1. Zr3CBi (No. 65): r2SCAN DOS at the Fermi level (SOC included) 0.63 per eV per atom
2. AuCu2Y4Sb8 (No. 121): r2SCAN DOS at the Fermi level (SOC included) 0.25 per eV per atom
3. CuPt3La2P4 (No. 115): r2SCAN DOS at the Fermi level (SOC included) 0.25 per eV per atom, SOC-corrected cohesive energy 5.14 eV atom⁻¹
4. Zn9Au6Ca2 (No. 191): r2SCAN DOS at the Fermi level (SOC included) 0.38 per eV per atom